SnO (space group Pca2_1, #29) / r2SCAN with spin–orbit coupling / undoped conductivity over relaxation time (900 K) 9e-05 ×10¹⁸ per Ω m s
CdGaON (space group Pca21) / HSE06 with spin–orbit coupling / undoped conductivity over relaxation time (a, 900 K) 0.00027 ×10¹⁸ per Ω m s / undoped conductivity over relaxation time (b, 900 K) 0.00025 ×10¹⁸ per Ω m s / undoped conductivity over relaxation time (c, 900 K) 0.00026 ×10¹⁸ per Ω m s
cubic antiperovskite Ba3SnO / r2SCAN with spin–orbit coupling (remark: The undoped crystal's own electrons and holes change the coefficient by 10 μV/K or more up to 10¹⁹ per cm³ at 300 K, up to 10²⁰ at 600 K and up to 10²⁰ at 900 K, and the second set's often at heavier doping and lower temperature too. Those values hang on the overlap, and on giving electrons and holes the same relaxation time. r2SCAN can close a real gap. HSE06 gives these bands a gap of 0.04 eV) / undoped conductivity over relaxation time (300 K) 2.0 ×10¹⁸ per Ω m s / undoped conductivity over relaxation time (600 K) 4.8 ×10¹⁸ per Ω m s / undoped conductivity over relaxation time (900 K) 8.3 ×10¹⁸ per Ω m s
LaCuOTe (space group P4/nmm, #129) / r2SCAN with spin–orbit coupling / undoped conductivity over relaxation time (600 K) 1.1e-05 ×10¹⁸ per Ω m s / undoped conductivity over relaxation time (900 K) 0.0014 ×10¹⁸ per Ω m s
SrCaZnSb2 (space group Cmc2_1, #36) / HSE06 with spin–orbit coupling / undoped conductivity over relaxation time (a, 300 K) 0.00049 ×10¹⁸ per Ω m s / undoped conductivity over relaxation time (a, 600 K) 0.080 ×10¹⁸ per Ω m s / undoped conductivity over relaxation time (a, 900 K) 0.59 ×10¹⁸ per Ω m s / undoped conductivity over relaxation time (b, 300 K) 0.00016 ×10¹⁸ per Ω m s / undoped conductivity over relaxation time (b, 600 K) 0.025 ×10¹⁸ per Ω m s / undoped conductivity over relaxation time (b, 900 K) 0.18 ×10¹⁸ per Ω m s
Ba6TeSe3S2 (space group C2/m) / r2SCAN with spin–orbit coupling / undoped conductivity over relaxation time (900 K) 4.3e-05 ×10¹⁸ per Ω m s
wurtzite-stannite Cu2HgSiS4 / r2SCAN with spin–orbit coupling (remark: The undoped crystal's own electrons and holes change the coefficient by 10 μV/K or more up to 10¹⁸ per cm³ at 600 K and up to 10¹⁹ at 900 K, and the second set's often at heavier doping and lower temperature too. Those values, of which some even have their sign reversed, hang on the gap, and on giving electrons and holes the same relaxation time. r2SCAN usually makes a gap too narrow. HSE06 gives these bands a gap of 1.64 eV) / undoped conductivity over relaxation time (a, 600 K) 0.0058 ×10¹⁸ per Ω m s / undoped conductivity over relaxation time (a, 900 K) 0.12 ×10¹⁸ per Ω m s / undoped conductivity over relaxation time (b, 600 K) 0.0026 ×10¹⁸ per Ω m s / undoped conductivity over relaxation time (b, 900 K) 0.050 ×10¹⁸ per Ω m s / undoped conductivity over relaxation time (c, 600 K) 0.0044 ×10¹⁸ per Ω m s / undoped conductivity over relaxation time (c, 900 K) 0.088 ×10¹⁸ per Ω m s
PrCuSn (space group P6_3/mmc, #194) / r2SCAN with spin–orbit coupling (remark: The undoped crystal's own electrons and holes change the coefficient by 10 μV/K or more up to 10²¹ per cm³ at 300 K, up to 10²¹ at 600 K and up to 10²¹ at 900 K, and the second set's often at heavier doping and lower temperature too. Those values, of which some even have their sign reversed, hang on the overlap, and on giving electrons and holes the same relaxation time. r2SCAN can close a real gap. In the DFT code and without spin-orbit coupling, HSE06 gives these bands no gap) / undoped conductivity over relaxation time (a, 300 K) 170 ×10¹⁸ per Ω m s / undoped conductivity over relaxation time (a, 600 K) 170 ×10¹⁸ per Ω m s / undoped conductivity over relaxation time (a, 900 K) 170 ×10¹⁸ per Ω m s / undoped conductivity over relaxation time (c, 300 K) 58 ×10¹⁸ per Ω m s / undoped conductivity over relaxation time (c, 600 K) 61 ×10¹⁸ per Ω m s / undoped conductivity over relaxation time (c, 900 K) 69 ×10¹⁸ per Ω m s
LaAgZnAs2 (space group P3m1) / HSE06 with spin–orbit coupling / undoped conductivity over relaxation time (a, 600 K) 0.0061 ×10¹⁸ per Ω m s / undoped conductivity over relaxation time (a, 900 K) 0.12 ×10¹⁸ per Ω m s / undoped conductivity over relaxation time (c, 600 K) 0.0043 ×10¹⁸ per Ω m s / undoped conductivity over relaxation time (c, 900 K) 0.087 ×10¹⁸ per Ω m s
Sr2AgCuSe2F2 (space group P-4m2, #115) / r2SCAN with spin–orbit coupling / undoped conductivity over relaxation time (900 K) 0.00077 ×10¹⁸ per Ω m s
K2PdAs2 (space group Cmcm, #63) / r2SCAN with spin–orbit coupling (remark: The undoped crystal's own electrons and holes change the coefficient by 10 μV/K or more up to 10¹⁸ per cm³ at 600 K and up to 10¹⁹ at 900 K, and the second set's often at heavier doping and lower temperature too. Those values hang on the gap, and on giving electrons and holes the same relaxation time. r2SCAN usually makes a gap too narrow. HSE06 gives these bands a gap of 1.53 eV) / undoped conductivity over relaxation time (600 K) 0.0080 ×10¹⁸ per Ω m s / undoped conductivity over relaxation time (900 K) 0.18 ×10¹⁸ per Ω m s
Ag5AuF6 (space group C2/m, #12) / r2SCAN with spin–orbit coupling (remark: The undoped crystal's own electrons and holes change the coefficient by 10 μV/K or more up to 10¹⁸ per cm³ at 600 K and up to 10²⁰ at 900 K, and the second set's often at heavier doping and lower temperature too. Those values, of which some even have their sign reversed, hang on the gap, and on giving electrons and holes the same relaxation time. r2SCAN usually makes a gap too narrow. HSE06 gives these bands a gap of 1.76 eV) / undoped conductivity over relaxation time (best conducting, 600 K) 0.017 ×10¹⁸ per Ω m s / undoped conductivity over relaxation time (best conducting, 900 K) 0.30 ×10¹⁸ per Ω m s / undoped conductivity over relaxation time (second, 600 K) 0.011 ×10¹⁸ per Ω m s / undoped conductivity over relaxation time (second, 900 K) 0.18 ×10¹⁸ per Ω m s / undoped conductivity over relaxation time (third, 600 K) 0.0065 ×10¹⁸ per Ω m s / undoped conductivity over relaxation time (third, 900 K) 0.12 ×10¹⁸ per Ω m s
As2Se3 (space group C2/m, #12) / HSE06 with spin–orbit coupling / undoped conductivity over relaxation time (600 K) 0.00088 ×10¹⁸ per Ω m s / undoped conductivity over relaxation time (900 K) 0.039 ×10¹⁸ per Ω m s
TiFeRhAl (space group F-43m, #216) / HSE06 with spin–orbit coupling / undoped conductivity over relaxation time (900 K) 0.0096 ×10¹⁸ per Ω m s
Cu2CdGeSe3S (space group Cm, #8) / r2SCAN with spin–orbit coupling (remark: The undoped crystal's own electrons and holes change the coefficient by 10 μV/K or more up to 10¹⁹ per cm³ at 600 K and up to 10²⁰ at 900 K, and the second set's often at heavier doping and lower temperature too. Those values, of which some even have their sign reversed, hang on the gap, and on giving electrons and holes the same relaxation time. r2SCAN usually makes a gap too narrow. HSE06 gives these bands a gap of 0.97 eV) / undoped conductivity over relaxation time (300 K) 0.0062 ×10¹⁸ per Ω m s / undoped conductivity over relaxation time (600 K) 0.26 ×10¹⁸ per Ω m s / undoped conductivity over relaxation time (900 K) 1.1 ×10¹⁸ per Ω m s
ordered SiTe1.5S0.5 (space group Cm, #8) / HSE06 with spin–orbit coupling / undoped conductivity over relaxation time (best conducting, 900 K) 0.0022 ×10¹⁸ per Ω m s / undoped conductivity over relaxation time (second, 900 K) 0.0013 ×10¹⁸ per Ω m s / undoped conductivity over relaxation time (third, 900 K) 0.0012 ×10¹⁸ per Ω m s
ZrCoP (space group Pnma, #62) / r2SCAN with spin–orbit coupling (remark: The undoped crystal's own electrons and holes change the coefficient by 10 μV/K or more up to 10²¹ per cm³ at 300 K, up to 10²¹ at 600 K and up to 10²¹ at 900 K, and the second set's often at heavier doping and lower temperature too. Those values, of which some even have their sign reversed, hang on the overlap, and on giving electrons and holes the same relaxation time. r2SCAN can close a real gap. HSE06 gives these bands no gap) / undoped conductivity over relaxation time (300 K) 20 ×10¹⁸ per Ω m s / undoped conductivity over relaxation time (600 K) 26 ×10¹⁸ per Ω m s / undoped conductivity over relaxation time (900 K) 33 ×10¹⁸ per Ω m s
TlPt2S3 (space group P-3m1, #164) / r2SCAN with spin–orbit coupling (remark: The undoped crystal's own electrons and holes change the coefficient by 10 μV/K or more up to 10¹⁹ per cm³ at 900 K, and the second set's often at heavier doping and lower temperature too. Those values hang on the gap, and on giving electrons and holes the same relaxation time. r2SCAN usually makes a gap too narrow. HSE06 gives these bands a gap of 1.51 eV) / undoped conductivity over relaxation time (a, 600 K) 0.00055 ×10¹⁸ per Ω m s / undoped conductivity over relaxation time (a, 900 K) 0.030 ×10¹⁸ per Ω m s / undoped conductivity over relaxation time (c, 600 K) 0.00093 ×10¹⁸ per Ω m s / undoped conductivity over relaxation time (c, 900 K) 0.049 ×10¹⁸ per Ω m s
Ba2ZnSb2 (space group Ibam, #72) / HSE06 with spin–orbit coupling / undoped conductivity over relaxation time (c, 300 K) 1.9e-05 ×10¹⁸ per Ω m s / undoped conductivity over relaxation time (c, 600 K) 0.018 ×10¹⁸ per Ω m s / undoped conductivity over relaxation time (c, 900 K) 0.24 ×10¹⁸ per Ω m s
HfGeSe (space group P4/nmm, #129) / r2SCAN with spin–orbit coupling (remark: The undoped crystal's own electrons and holes change the coefficient by 10 μV/K or more up to 10²⁰ per cm³ at 300 K, up to 10²¹ at 600 K and up to 10²¹ at 900 K, and the second set's often at heavier doping and lower temperature too. Those values hang on the overlap, and on giving electrons and holes the same relaxation time. r2SCAN can close a real gap. HSE06 gives these bands no gap) / undoped conductivity over relaxation time (300 K) 82 ×10¹⁸ per Ω m s / undoped conductivity over relaxation time (600 K) 130 ×10¹⁸ per Ω m s / undoped conductivity over relaxation time (900 K) 170 ×10¹⁸ per Ω m s
Ag2GaAlO4 (space group P-3m1) / r2SCAN with spin–orbit coupling / undoped conductivity over relaxation time (a, 900 K) 0.0015 ×10¹⁸ per Ω m s / undoped conductivity over relaxation time (c, 900 K) 0.0028 ×10¹⁸ per Ω m s
ZrTi2Ni2Pd2As4 (space group Pm, #6) / r2SCAN with spin–orbit coupling (remark: The undoped crystal's own electrons and holes change the coefficient by 10 μV/K or more up to 10²⁰ per cm³ at 300 K, up to 10²¹ at 600 K and up to 10²¹ at 900 K, and the second set's often at heavier doping and lower temperature too. Those values, of which some even have their sign reversed, hang on the overlap, and on giving electrons and holes the same relaxation time. r2SCAN can close a real gap) / undoped conductivity over relaxation time (third, 300 K) 9.6 ×10¹⁸ per Ω m s / undoped conductivity over relaxation time (third, 600 K) 11 ×10¹⁸ per Ω m s / undoped conductivity over relaxation time (third, 900 K) 13 ×10¹⁸ per Ω m s
Ge2AsS2 (space group C2/m, #12) / HSE06 with spin–orbit coupling / undoped conductivity over relaxation time (best conducting, 300 K) 250 ×10¹⁸ per Ω m s / undoped conductivity over relaxation time (best conducting, 600 K) 250 ×10¹⁸ per Ω m s / undoped conductivity over relaxation time (best conducting, 900 K) 240 ×10¹⁸ per Ω m s / undoped conductivity over relaxation time (second, 300 K) 150 ×10¹⁸ per Ω m s / undoped conductivity over relaxation time (second, 600 K) 150 ×10¹⁸ per Ω m s / undoped conductivity over relaxation time (second, 900 K) 150 ×10¹⁸ per Ω m s
FeSbSe (space group P21/c) / r2SCAN with spin–orbit coupling (remark: The undoped crystal's own electrons and holes change the coefficient by 10 μV/K or more up to 10¹⁹ per cm³ at 600 K and up to 10²⁰ at 900 K, and the second set's often at heavier doping and lower temperature too. Those values, of which some even have their sign reversed, hang on the gap, and on giving electrons and holes the same relaxation time. r2SCAN usually makes a gap too narrow) / undoped conductivity over relaxation time (600 K) 0.018 ×10¹⁸ per Ω m s / undoped conductivity over relaxation time (900 K) 0.29 ×10¹⁸ per Ω m s
AgAl3As2Te2 (space group P-4m2) / r2SCAN with spin–orbit coupling (remark: The undoped crystal's own electrons and holes change the coefficient by 10 μV/K or more up to 10¹⁸ per cm³ at 900 K, and the second set's often at heavier doping and lower temperature too. Those values hang on the gap, and on giving electrons and holes the same relaxation time. r2SCAN usually makes a gap too narrow. HSE06 gives these bands a gap of 1.46 eV) / undoped conductivity over relaxation time (a, 600 K) 0.00027 ×10¹⁸ per Ω m s / undoped conductivity over relaxation time (a, 900 K) 0.018 ×10¹⁸ per Ω m s / undoped conductivity over relaxation time (c, 600 K) 9.1e-06 ×10¹⁸ per Ω m s / undoped conductivity over relaxation time (c, 900 K) 0.00094 ×10¹⁸ per Ω m s
Ca2MgBiN (space group P4/mmm, #123) / HSE06 with spin–orbit coupling / undoped conductivity over relaxation time (300 K) 6.4 ×10¹⁸ per Ω m s / undoped conductivity over relaxation time (600 K) 8.0 ×10¹⁸ per Ω m s / undoped conductivity over relaxation time (900 K) 10 ×10¹⁸ per Ω m s
CdZnSi2As4 (space group I-4, #82) / HSE06 with spin–orbit coupling / undoped conductivity over relaxation time (a, 900 K) 0.00021 ×10¹⁸ per Ω m s / undoped conductivity over relaxation time (c, 900 K) 0.00018 ×10¹⁸ per Ω m s
Ba3AlSb3 (space group Cmce, #64) / r2SCAN with spin–orbit coupling (remark: The undoped crystal's own electrons and holes change the coefficient by 10 μV/K or more up to 10¹⁸ per cm³ at 600 K and up to 10¹⁹ at 900 K, and the second set's often at heavier doping and lower temperature too. Those values hang on the gap, and on giving electrons and holes the same relaxation time. r2SCAN usually makes a gap too narrow. HSE06 gives these bands a gap of 0.80 eV) / undoped conductivity over relaxation time (c, 300 K) 1.2e-05 ×10¹⁸ per Ω m s / undoped conductivity over relaxation time (c, 600 K) 0.014 ×10¹⁸ per Ω m s / undoped conductivity over relaxation time (c, 900 K) 0.18 ×10¹⁸ per Ω m s
CaBi3O6 (space group R-3, #148) / HSE06 with spin–orbit coupling / undoped conductivity over relaxation time (300 K) 190 ×10¹⁸ per Ω m s / undoped conductivity over relaxation time (600 K) 190 ×10¹⁸ per Ω m s / undoped conductivity over relaxation time (900 K) 180 ×10¹⁸ per Ω m s
IrAl3 (space group P63/mmc) / r2SCAN with spin–orbit coupling (remark: The undoped crystal's own electrons and holes change the coefficient by 10 μV/K or more up to 10²¹ per cm³ at 300 K, up to 10²¹ at 600 K and up to 10²¹ at 900 K, and the second set's often at heavier doping and lower temperature too. Those values, of which some even have their sign reversed, hang on the overlap, and on giving electrons and holes the same relaxation time. HSE06 gives these bands no gap) / undoped conductivity over relaxation time (a, 300 K) 200 ×10¹⁸ per Ω m s / undoped conductivity over relaxation time (a, 600 K) 200 ×10¹⁸ per Ω m s / undoped conductivity over relaxation time (a, 900 K) 200 ×10¹⁸ per Ω m s / undoped conductivity over relaxation time (c, 300 K) 250 ×10¹⁸ per Ω m s / undoped conductivity over relaxation time (c, 600 K) 250 ×10¹⁸ per Ω m s / undoped conductivity over relaxation time (c, 900 K) 240 ×10¹⁸ per Ω m s
roquesite (CuInS2) / r2SCAN with spin–orbit coupling (remark: The undoped crystal's own electrons and holes change the coefficient by 10 μV/K or more up to 10¹⁹ per cm³ at 600 K and up to 10²⁰ at 900 K, and the second set's often at heavier doping and lower temperature too. Those values, of which some even have their sign reversed, hang on the gap, and on giving electrons and holes the same relaxation time. r2SCAN usually makes a gap too narrow. HSE06 gives these bands a gap of 1.19 eV) / undoped conductivity over relaxation time (300 K) 0.0025 ×10¹⁸ per Ω m s / undoped conductivity over relaxation time (600 K) 0.19 ×10¹⁸ per Ω m s / undoped conductivity over relaxation time (900 K) 0.95 ×10¹⁸ per Ω m s
LiAs (space group P2_1/c, #14) / HSE06 with spin–orbit coupling / undoped conductivity over relaxation time (best conducting, 600 K) 0.00079 ×10¹⁸ per Ω m s / undoped conductivity over relaxation time (best conducting, 900 K) 0.032 ×10¹⁸ per Ω m s / undoped conductivity over relaxation time (second, 600 K) 0.00070 ×10¹⁸ per Ω m s / undoped conductivity over relaxation time (second, 900 K) 0.030 ×10¹⁸ per Ω m s / undoped conductivity over relaxation time (third, 600 K) 0.00029 ×10¹⁸ per Ω m s / undoped conductivity over relaxation time (third, 900 K) 0.014 ×10¹⁸ per Ω m s